r2SCAN meta-GGA run on Ti2ZnC (P63/mmc) finished: volume = 14 Å³/atom
r2SCAN meta-GGA run on InMo3S3 (P63/m) finished: volume = 21 Å³/atom
r2SCAN+rVV10 run on GaHf3N2 (P63/mmc) finished: volume = 14 Å³/atom
DFT (PBEsol) run on Mo5Ni6Al (Immm) finished: volume = 13 Å³/atom
r2SCAN meta-GGA run on NbRu2Ir (P4/mmm) finished: volume = 15 Å³/atom
r2SCAN meta-GGA run on Er3NiSi3 (C2/m) finished: volume = 19 Å³/atom
HSE06 hybrid DFT run on V2Al3 (C2/m), -1% uniaxial strain along [001] finished: volume = 14 Å³/atom
r2SCAN meta-GGA run on La2Mg3SiP6 (Pnma) finished: volume = 21 Å³/atom
r2SCAN meta-GGA run on Ta2NbRuPt2 (Pmma) finished: volume = 16 Å³/atom
r2SCAN meta-GGA run on Ag5Sn2 (P-1) finished: volume = 19 Å³/atom
r2SCAN meta-GGA run on Tl2Pb7 (P-31m) finished: volume = 31 Å³/atom
r2SCAN meta-GGA run on Ca5Sn2 (Cccm) finished: volume = 33 Å³/atom